Formula	Symmetry	Case	Theory	Remark	Result
V$_{2}$Ba$_{3}$Se$_{8}$	R$\bar{3}$m, rhombohedral	electron transport	HSE06 + spin-orbit coupling	-	Seebeck coefficient α for a doping density of 1e+18/cm³ at 900 K -758 uV/K; Seebeck coefficient α for a doping density of 1e+19/cm³ at 900 K -575 uV/K; Seebeck coefficient α for a doping density of 1e+20/cm³ at 900 K -376 uV/K; Seebeck coefficient α for a doping density of 1e+21/cm³ at 900 K -178 uV/K
monazite-type calcium selenate	-	-	HSE06	-	computed bandgap energy 4.48 eV
film of TiAl$_{3}$(001) (I4/mmm) on ZnSe(110) (F$\bar{4}$3m)	-	-	r2SCAN+rVV10	this method failed a lab check: work of separation	work of separation per unit area 1.55 J m⁻²
monoclinic lanthanum tantalate	-	Zr$_\text{La}$	r2SCAN with HSE06 band edges	further charges may be stable	E(2+/+) - E$_{VBM}$ 0.99 eV; E$_{CBM}$ - E(2+/+) 4.03 eV; E(+/0) - E$_{VBM}$ 4.55 eV
aluminum arsenite	R$\bar{3}$, rhombohedral	-	PBE0	-	enthalpy of formation -2.20 eV per atom
V$_{4}$Ge$_{2}$C	Pbam, orthorhombic	-	r²SCAN	-	g(E$_{F}$) 0.59 per eV per atom
Ga$_{12}$CrDy$_{4}$	Im$\bar{3}$m, cubic	-	r²SCAN	-	interband ε$_{2}$ at 3 eV 19; interband ε$_{2}$ at 5 eV 8.1
NiCo$_{3}$	P6$_{3}$/mmc, hexagonal	-	r2SCAN, for its lowest face	-	surface energy 2.35 J m⁻²; work function 4.93 eV